| compound | symmetry | case | theory | remark | result |
|---|---|---|---|---|---|
| NaSi | C2/c | point defect N_Si, Wyckoff position 8f (0.06, 0.2, 0.69), at the chemical potential limit most favorable to the defect | r2SCAN with HSE06 band edges | - | formation energy at the VBM for charge state +1 1.75 eV; formation energy at the VBM for charge state 0 3.11 eV; formation energy at the VBM for charge state -1 4.16 eV |
| β-Li3TaO4 | - | point defect Cl_O, Wyckoff position 8f (0.06, 0.14, 0.62), at the chemical potential limit most favorable to the defect | r2SCAN with HSE06 band edges | further charges may be stable | formation energy at the VBM for charge state +1 -2.31 eV; formation energy at the VBM for charge state 0 2.18 eV; formation energy at the VBM for charge state -1 7.55 eV |
| CuAsO4 | C2/m | point defect Cu_i, atomic chemical potentials pinned by the products of host decomposition | r2SCAN+rVV10 with HSE06 band edges | further charges may be stable | formation energy at the VBM for charge state +3 -2.23 eV; formation energy at the VBM for charge state +2 -2.15 eV |
| ordered Ga0.2Al0.8P | Imm2 | point defect v_P, 2b site (0, 0.5, 0.75), under growth conditions most favorable to the defect | r2SCAN with HSE06 band edges | further charges may be stable | formation energy at the VBM for charge state +3 0.83 eV; formation energy at the VBM for charge state +2 1.24 eV; formation energy at the VBM for charge state +1 1.58 eV; formation energy at the VBM for charge state 0 3.22 eV; formation energy at the VBM for charge state -1 4.83 eV; formation energy at the VBM for charge state -2 7.38 eV |
| Cu2HgSiSe2S2 | Fmm2 | point defect Li_Hg, under the most favorable growth conditions for the defect | r2SCAN with HSE06 band edges | - | formation energy at the VBM for charge state 0 0.68 eV; formation energy at the VBM for charge state -1 0.72 eV |
| Na2UO2(P2O7) | Pna21 | point defect N_O, 4a site, fractional coordinates 0.04, 0.53, 0.78, growth limit where the defect forms most readily | r2SCAN with HSE06 band edges | - | formation energy at the VBM for charge state +1 2.94 eV; formation energy at the VBM for charge state 0 3.24 eV; formation energy at the VBM for charge state -1 5.33 eV |
| LiScO2 | I41/amd | point defect O_i, under the most favorable growth conditions for the defect | r2SCAN with HSE06 band edges | - | formation energy at the VBM for charge state +2 1.17 eV; formation energy at the VBM for charge state +1 1.61 eV; formation energy at the VBM for charge state 0 2.50 eV; formation energy at the VBM for charge state -1 5.87 eV; formation energy at the VBM for charge state -2 9.06 eV |
| BaCuScS3 | Cmcm | Ba vacancy, in the growth that favours it most | r2SCAN with HSE06 band edges | - | formation energy at the VBM for charge state 0 1.44 eV; formation energy at the VBM for charge state -1 1.47 eV; formation energy at the VBM for charge state -2 1.60 eV |